VTe2 (space group R3m) by r2SCAN+D3(BJ) (remark: without LO-TO splitting) -> highest-frequency Γ mode without LO–TO splitting 296 1/cm
diamond-cubic carbon, zinc interstitial migration, q=+2 by r2SCAN -> migration barrier in all three dimensions 0.65 eV